Simulation summary

Compound & Symmetry & Functional & Result \\
\hline
RaMgCr2O8 & No. 164 & r2SCAN & electric field gradient (EFG) V_zz at radium nuclei -31.2 ×10²¹ V/m²; EFG asymmetry parameter η at the Ra site 0.00; electric field gradient (EFG) V_zz at magnesium nuclei -0.49 ×10²¹ V/m²; EFG asymmetry parameter η at the Mg site 0.00; magnitude of the Mg quadrupole coupling constant 2.36 MHz; highest pure quadrupole resonance frequency of magnesium 0.709 MHz \\
V5Mn & No. 74 & r2SCAN & electric field gradient (EFG) V_zz at manganese nuclei 2.40 ×10²¹ V/m²; EFG asymmetry parameter η at the Mn site 0.04; magnitude of the Mn quadrupole coupling constant 19.2 MHz; highest pure quadrupole resonance frequency of manganese 5.75 MHz \\
Cs2NbSe2S & C2/m & r²SCAN+rVV10 & electric field gradient (EFG) V_zz at niobium nuclei -9.62 ×10²¹ V/m²; EFG asymmetry parameter η at the Nb site 0.82; magnitude of the Nb quadrupole coupling constant 74.4 MHz; highest pure quadrupole resonance frequency of niobium 11.7 MHz; electric field gradient (EFG) V_zz at sulfur nuclei -2.09 ×10²¹ V/m²; EFG asymmetry parameter η at the S site 0.28 \\
Co2Pt2O7 & No. 227 & r²SCAN+U & electric field gradient (EFG) V_zz at cobalt nuclei -3.27 ×10²¹ V/m²; EFG asymmetry parameter η at the Co site 0.00; magnitude of the Co quadrupole coupling constant 33.3 MHz; highest pure quadrupole resonance frequency of cobalt 7.13 MHz \\